DFT-r2SCAN gives LiCuO2 (space group No. 156) a D_calc of 4.86 g/cm³, an energy above the convex hull of competing phases of 40 meV/atom, an E_coh per atom of 4.03 eV/atom and a DOS(E_F) of 0.12 per eV per atom.

DFT-r2SCAN gives stannite-type Cu2ZnSnS4 a D_calc of 4.60 g/cm³, an energy above the convex hull of competing phases of 5 meV/atom and an E_coh per atom of 3.61 eV/atom. As measured, Cu2ZnSnS4 (I-42m) has a density of 4.567 g/cm³ (kesterite, powder, X-ray density, X-ray diffraction).

DFT-r2SCAN gives K3Cu3AlF12 (space group No. 166) a D_calc of 3.81 g/cm³, an energy above the convex hull of competing phases of 35 meV/atom and an E_coh per atom of 4.16 eV/atom.

r2SCAN+rVV10 predicts that Eu(OH)3 (space group P21/m) has a D_calc of 4.81 g/cm³, an energy above the convex hull of competing phases of 25 meV/atom and an E_coh per atom of 4.42 eV/atom. Experimentally, Eu(OH)3 (P63/m) has a density of 5.37 g/cm³.

DFT-r2SCAN predicts that Ca2AgSi2 (space group No. 63) has a D_calc of 3.55 g/cm³, an E_coh per atom of 3.76 eV/atom and a DOS(E_F) of 0.297 per eV per atom.

DFT-r2SCAN predicts that MnPdGa4 (space group P4/nbm) has a D_calc of 7.41 g/cm³, an energy above the convex hull of competing phases of 115 meV/atom, an E_coh per atom of 3.32 eV/atom and a DOS(E_F) of 0.36 per eV per atom.

DFT-r2SCAN gives MgCdC (space group No. 216) a D_calc of 5.60 g/cm³, an E_coh per atom of 2.88 eV/atom and a DOS(E_F) of 0.003 per eV per atom.

r2SCAN+rVV10 predicts that K2PbMgI6 (space group No. 146) has a D_calc of 4.18 g/cm³, an energy above the convex hull of competing phases of 44 meV/atom and an E_coh per atom of 2.77 eV/atom.

DFT-r2SCAN predicts that BaZn2(PO4)2 (space group No. 5) (spin-restricted) has a D_calc of 4.10 g/cm³ and an E_coh per atom of 5.14 eV/atom.

DFT-r2SCAN gives Pd3Ge (space group No. 62) a D_calc of 10.74 g/cm³, an energy above the convex hull of competing phases of -9 meV/atom, an E_coh per atom of 4.48 eV/atom and a DOS(E_F) of 0.19 per eV per atom.

DFT-PBE predicts that Lu7Ir2S2 (space group No. 44) has a D_calc of 11.21 g/cm³, an energy above the convex hull of competing phases of 16 meV/atom, an E_coh per atom of 5.62 eV/atom and a DOS(E_F) of 0.47 per eV per atom.

DFT-r2SCAN predicts that CaBe2Ge2 (space group P4/nmm) has a D_calc of 4.26 g/cm³, an energy above the convex hull of competing phases of 28 meV/atom, an E_coh per atom of 3.80 eV/atom and a DOS(E_F) of 0.14 per eV per atom. When it is measured, the density is 4.21 g/cm³ (CaBe2Ge2 type, X-ray diffraction).